{"compound": "ScZr3In", "space_group": "Cmcm, No. 63", "method": "r²SCAN", "bulk modulus K [GPa]": 84}